compound, symmetry, case, functional, result
CaY3In4, No. 166, -, r²SCAN, E_hull 19 meV atom⁻¹; cohesive energy 3.60 eV atom⁻¹; total density of states (TDOS) at E_F 0.50 per eV per atom; bare linear specific-heat coefficient γ_b 9.36 mJ/(mol K²); D_calc 5.93 g/cm³
ordered Cu4Se1.5S1.5, No. 166, -, r²SCAN, E_hull 75 meV atom⁻¹; cohesive energy 3.56 eV atom⁻¹; total density of states (TDOS) at E_F 0.25 per eV per atom; bare linear specific-heat coefficient γ_b 4.20 mJ/(mol K²); D_calc 5.74 g/cm³
NbNiGe(100) surface, No. 62, 6.2 Å thick film, PBEsol+DMFT, electronic specific-heat coefficient γ 14.589 mJ/(mol K²)
Ta2RuPt, Cmmm, +1.6% uniaxial strain along [001], PBEsol+DMFT, electronic specific-heat coefficient γ 5.076 mJ/(mol K²)
CsCl-type iron monoaluminide (FeAl), -, -, PBEsol+DMFT, electronic specific-heat coefficient γ 11.274 mJ/(mol K²)
ordered CaPd2Sb1.5As0.5, No. 115, -, r²SCAN, E_hull 42 meV atom⁻¹; cohesive energy 3.86 eV atom⁻¹; total density of states (TDOS) at E_F 0.39 per eV per atom; bare linear specific-heat coefficient γ_b 4.65 mJ/(mol K²); D_calc 7.21 g/cm³; SOC-corrected formation energy -0.748 eV atom⁻¹
BaLa2(TeO6)(O2), No. 2, -, r²SCAN, vibrational entropy S_vib at T = 50 K 35 J/(mol K); vibrational entropy S_vib at T = 100 K 96 J/(mol K); vibrational entropy S_vib at T = 200 K 206 J/(mol K); vibrational entropy S_vib at T = 298 K 294 J/(mol K); vibrational entropy S_vib at T = 600 K 479 J/(mol K); vibrational entropy S_vib at T = 1000 K 625 J/(mol K)
SmNi3B2, No. 191, -, PBEsol+DMFT, electronic specific-heat coefficient γ 10.860 mJ/(mol K²)
MnFe3Ni2, No. 12, -, PBEsol+DMFT, electronic specific-heat coefficient γ 77.76 mJ/(mol K²)
Nb4W2CoAg, No. 166, -, PBEsol+DMFT, electronic specific-heat coefficient γ 40.888 mJ/(mol K²)
Hf2TiSe3Te3, No. 156, -, PBEsol+DMFT, electronic specific-heat coefficient γ 5.409 mJ/(mol K²)
Ca5Pd4, No. 12, -, r²SCAN, E_hull 23 meV atom⁻¹; cohesive energy 3.60 eV atom⁻¹; total density of states (TDOS) at E_F 0.36 per eV per atom; bare linear specific-heat coefficient γ_b 7.56 mJ/(mol K²); D_calc 4.69 g/cm³